rhombohedral TbAl<sub>3</sub> (No. 166) by DFT-r2SCAN → electrons per atom (filled shells, Tb 5d) 2.7, band centre from the Fermi level (filled shells, Tb 5d) -2.40 eV, electrons per atom (filled shells, Al 3p) 2.0, band centre from the Fermi level (filled shells, Al 3p) -3.19 eV
GaSb/Zn<sub>x</sub>Cd<sub>1−x</sub>Te (x = 0.75) heterojunction, strained to GaSb (110) by HSE06 + spin-orbit coupling → hole barrier from the first layer into the second 0.695 eV, calculated first layer's gap 0.593 eV, calculated second layer's gap 1.73 eV